With LDA, we obtain for Cd$_2$HgMg$_2$Te$_6$Zn (space group C2, #5) a unit cell volume of 760.1 Å³, a number of atoms in the cell of 24 and a volume per atom of 31.67 Å³.

With r²SCAN, we obtain for Nb$_2$Ru$_3$V$_3$ (space group Cmmm, #65) a unit cell volume (Z = 2) of 232.4 Å³.

Calculations on YSc2Hf3CN5 (space group Cm) with r²SCAN yield a unit cell volume of 291.5 Å³, a number of atoms in the cell of 24 and a volume per atom of 12.15 Å³.

Calculations on CoIn$_2$Mg (space group Imm2, #44) with r²SCAN yield a unit cell volume of 163.6 Å³ and a number of atoms in the cell of 8.

Calculations on IrLu$_2$Rh (space group Fm$\bar{3}$m, #225) with r²SCAN yield a unit cell volume of 296.3 Å³ and a number of formula units Z of 4.

With r²SCAN, we obtain for MgThZn$_2$ (space group Fm$\bar{3}$m, #225) a unit cell volume (Z = 4) of 340.3 Å³ and a volume per atom of 21.27 Å³.

Calculations on FeGe$_3$Mn$_3$ (space group Cm, #8) with r²SCAN yield a unit cell volume of 430.6 Å³ and a number of formula units Z of 4.

Calculations on trigonal Ca$_2$SnAsBr$_5$ (space group P3m1, No. 156) with r²SCAN+rVV10 yield a unit cell volume of 288.6 Å³ and a number of formula units Z of 1.

With PET-OMat-S (machine-learned potential), we obtain for sodium phosphide (space group Fm$\bar{3}$m, #225) a unit cell volume of 343.1 Å³ and a number of atoms in the cell of 16.

Calculations on Ga$_3$Ho$_6$Ni$_{13}$ (space group R$\bar{3}$m, #166) with r²SCAN yield a unit cell volume (hexagonal axes) of 1006 Å³ and a number of atoms in the cell of 66.

With r²SCAN, we obtain for B$_2$Co$_4$Hf$_2$NiV (space group P4/mbm, #127) a unit cell volume (20 atoms) of 230.8 Å³.

Calculations on MgCdZnHgTe4 (space group Pmm2) with SCAN+rVV10 yield a unit cell volume of 258.2 Å³, a number of atoms in the cell of 8 and a volume per atom of 32.28 Å³.

Calculations on BaInKTe$_2$ (space group R3m, #160) with r²SCAN yield a unit cell volume (hexagonal axes, 15 atoms) of 640.3 Å³.

With MACE-MPA-0 (machine-learned potential), we obtain for ordered NbCoSi$_{0.5}$Ge$_{0.5}$ (space group P$\bar{4}$m2, #115) a unit cell volume (6 atoms) of 93.08 Å³ and a volume per atom of 15.51 Å³.

Calculations on Al$_2$Ca$_2$N$_4$Zn (space group P6$_3$/mmc, #194) with r²SCAN yield a unit cell volume (18 atoms) of 226.3 Å³.

With TM, we obtain for chalcopyrite zinc germanium phosphide a unit cell volume of 314.1 Å³ and a number of formula units Z of 4.

With PET-OMAD-S (machine-learned potential), we obtain for GaN$_4$ScY$_2$ (space group R3m, #160) a unit cell volume (hexagonal axes) of 293.7 Å³ and a number of formula units Z of 3.

Calculations on antifluorite sodium oxide with r²SCAN yield a unit cell volume (12 atoms) of 166.2 Å³.

Calculations on CsF$_5$Mg$_2$ (space group I4$_1$md, #109) with PBE yield a unit cell volume of 574.4 Å³ and a number of formula units Z of 4.

Calculations on CaTi(BO3)2 (space group R-3) with HSE06 yield a unit cell volume (hexagonal axes) of 313.8 Å³, a number of atoms in the cell of 30 and a volume per atom of 10.46 Å³.

With PET-MAD-S 1.6 (machine-learned potential), we obtain for In7Bi2 (space group P-31m) a unit cell volume (9 atoms) of 249.4 Å³.

With r²SCAN, we obtain for ordered Rb$_{0.8}$Na$_{0.2}$H (space group R$\bar{3}$m, #166) a unit cell volume (hexagonal axes) of 723.9 Å³ and a number of atoms in the cell of 30.

With PET-OMat-S (machine-learned potential), we obtain for IrPd$_3$ (space group C2/c, #15) a unit cell volume (16 atoms) of 240.0 Å³.

Calculations on C$_7$Ge$_5$ (space group Cm, #8) with PET-MAD-S 1.6 (machine-learned potential) yield a unit cell volume of 271.7 Å³ and a number of formula units Z of 2.

With PET-OMAD-S (machine-learned potential), we obtain for akimotoite (magnesium metasilicate) a unit cell volume (hexagonal axes) of 265.5 Å³ and a number of atoms in the cell of 30.

Calculations on ordered Sn$_{0.5}$Si$_{0.5}$S$_2$ (space group Fmm2, #42) with MACE-MPA-0 (machine-learned potential) yield a unit cell volume of 1432 Å³ and a number of atoms in the cell of 48.

With r²SCAN+rVV10, we obtain for Cl$_5$LiPbRb$_2$ (space group Cmc2$_1$, #36) a unit cell volume of 1040 Å³ and a number of atoms in the cell of 36.

With BEEF-vdW, we obtain for Ca6SiGeO2 (space group Fm-3m) a unit cell volume (40 atoms) of 856.2 Å³.

With r²SCAN+rVV10, we obtain for BaSe$_7$Tl$_4$ (space group Pmn2$_1$, #31) a unit cell volume of 729.4 Å³ and a number of formula units Z of 2.

With r²SCAN, we obtain for NdOS (space group Cmce) a unit cell volume (24 atoms) of 444.7 Å³.

With PET-OMAD-S (machine-learned potential), we obtain for 8H-silicon carbide a unit cell volume (Z = 8) of 165.6 Å³.

With PET-OMat-S (machine-learned potential), we obtain for Heusler Co$_2$HfSn a unit cell volume (16 atoms) of 243.8 Å³.